First-principles data

compound, space group, method, "constant-volume heat capacity at 298 K (r2SCAN, harmonic approximation) [J/(mol K)]"
BeRh2, I4/mmm, "r2SCAN, harmonic, at constant volume", 64.8